DFT (r2SCAN) gives RbK3BH4 [P-4m2] a net moment per formula unit of 0.00 μB.
hybrid DFT (HSE06) gives Rb2NaTlF6 [Fm-3m] a net moment per formula unit of 0.00 μB.
r2SCAN+rVV10 gives RbK2Hg3 [Cmcm] a net moment per formula unit of 0.00 μB.
DFT (r2SCAN) gives Cs2Te2 [P63/mmc] a net moment per formula unit of 0.00 μB.
DFT (r2SCAN) gives TaFeB [P-62m] a net moment per formula unit of 0.3 μB.
r2SCAN+rVV10 gives TlRuBrF5 [P21/m] a net moment per formula unit of 0.00 μB.
DFT (r2SCAN) gives V4Cr3 [R-3m] a net moment per formula unit of 0.00 μB.
r2SCAN+rVV10 gives Rb2Ag2SeS [Amm2] a net moment per formula unit of 0.00 μB.
r2SCAN+rVV10 predicts that Cs2GeO2 [P-1] has a net moment per formula unit of 0.00 μB.
DFT (r2SCAN) predicts that MgSiO3 post-perovskite [Cmcm] has a net moment per formula unit of 0.00 μB.
DFT (PBEsol) gives W4FeB4 [C2/m] a net moment per formula unit of 0.00 μB.
DFT (r2SCAN) gives GdScCu2O2Te2 [P4mm] (remark: another spin order may be lower) a net moment per formula unit of 7.00 μB.
r2SCAN+rVV10 predicts that CsMgI3 (cesium magnesium iodide) [P63/mmc] has a net moment per formula unit of 0.00 μB.
r2SCANh gives AcAuO2 [R-3m] a net moment per formula unit of 0.00 μB.
hybrid DFT (HSE06) predicts that LaMnPtGe2 [I-4m2] has a net moment per formula unit of 0.00 μB.
DFT (r2SCAN) predicts that Na3Os2Sb5 [R-3m] has a net moment per formula unit of 0.00 μB.
DFT-LDA predicts that TiSTe [P-6m2] has a net moment per formula unit of 0.00 μB.
DFT (r2SCAN) gives UPd2Ge2 [I4/mmm] a net moment per formula unit of 0.00 μB.
DFT (r2SCAN) predicts that Sr2La3B24H4 [I4/mmm] has a net moment per formula unit of 0.00 μB.
DFT (r2SCAN) gives Ti3MnCo4 [R-3m] a net moment per formula unit of 6.87 μB.
DFT (r2SCAN) gives WTcSiP [Pmm2] a net moment per formula unit of 0.00 μB.
DFT (r2SCAN) gives Nb8SnC6As4 [P2/m] a net moment per formula unit of 0.00 μB.
DFT (PBEsol) predicts that GdTeSe2O [P4/nmm] (remark: another spin order may be lower) has a net moment per formula unit of 7.00 μB.
hybrid DFT (HSE06) gives CoCu3In2 [Cm] (remark: another spin order may be lower) a net moment per formula unit of 1.66 μB.
DFT (r2SCAN) gives CaBePH [P3m1] a net moment per formula unit of 0.00 μB.
DFT (r2SCAN) predicts that SrNb2O6 (strontium metaniobate) [R3] has a net moment per formula unit of 0.00 μB.
r2SCAN+rVV10 gives IrV2O7 [P21/m] (remark: the magnetic order is undecided) a net moment per formula unit of 0.00 μB.
r2SCAN+U gives Ac2NiTcO6 [P21] a net moment per formula unit of 0.00 μB.
rev-vdW-DF2 predicts that marcasite-type osmium diantimonide has a net moment per formula unit of 0.00 μB.
r2SCAN+U gives TiVSiO6 [P42nm] a net moment per formula unit of 0.00 μB.
PBE+rVV10L gives Co3Pd3In2Sn2 [Pmm2] (remark: another spin order may be lower) a net moment per formula unit of 2.49 μB.
DFT (r2SCAN) predicts that Co2HfSi [Cmcm] has a net moment per formula unit of 0.00 μB.